First-principles data

compound, symmetry, case, measured, method, n(589 nm) with excitonic effects
Sc3AlN4, P-43m, -, -, HSE06+BSE, 2.568
trigonal Ca2BaBr6, P-31m, -, -, HSE06+BSE, 1.913
beta-magnesium pyrophosphate, -, -, "Mg2P2O7 (monoclinic, P21/c): refractive index = 1.604 (at 589 nm)", HSE06+BSE, 1.669
tetragonal CdMg2O3, P4/nmm, on the lattice of Mg2ZnO3, -, HSE06+BSE, 1.952
tetragonal Al2CaSe4, I-42m, -, -, HSE06+BSE, 2.455
cubic IrSrNaH6, F-43m, -, -, HSE06+BSE, 2.120
orthorhombic SrSnO3, Pnma, -, -, G0W0+BSE, 2.014
cubic RhMgAgH6, F-43m, on the lattice of NaMgRhH6, -, HSE06+BSE, 2.546